Calculated properties

BEEF-vdW, on RPBE's structures gives a (130)-oriented surface of Ti3CuO (Cmcm, #63) a BEEF-vdW hydrogen adsorption energy E_ads of -0.87 eV.